Computed values

compound  symmetry  functional  static permittivity entered in the AMSET transport calculation  polar phonon effective energy ħω_eff [meV]
In2S3  R-3c  phonons at Γ and the response to a field (r2SCAN)  18.8  35
orthorhombic bismuth tantalate  -  phonons at Γ and the response to a field (r2SCAN)  60.8  65